Computed values

With PBEsol, we obtain for KMgNiO6I (P312, #149) a unit cell volume (Z = 1) of 150.3 Å³. Calculations on TiVC (R-3m) with r²SCAN yield a unit cell volume (hexagonal axes) of 216.0 Å³ and a number of atoms in the cell of 18. With r²SCAN, we obtain for Sr2ZnHfO5 (Ima2) a unit cell volume (Z = 4) of 522.7 Å³ and a volume per atom of 14.52 Å³. Calculations on the gallium titanium nitride GaTi8N4 (I4/m, #87) with r²SCAN yield a unit cell volume of 324.7 Å³, a number of atoms in the cell of 26 and a volume per atom of 12.49 Å³. With r²SCAN, we obtain for ordered PbZr0.5Ti0.5O3 (I4mm, #107) a unit cell volume of 271.3 Å³ and a number of atoms in the cell of 20. Calculations on intermetallic Ti4TaWAl6 (C2/m, #12) with HSE06 yield a unit cell volume (24 atoms) of 380.4 Å³. Calculations on Nb4SiTe4 (Pbam) with r2SCAN+rVV10 yield a unit cell volume of 945.4 Å³ and a number of formula units Z of 4. With r²SCAN, we obtain for the titanium ruthenium silicide TiRuSi (P-62m, #189) a unit cell volume of 127.6 Å³ and a number of atoms in the cell of 9.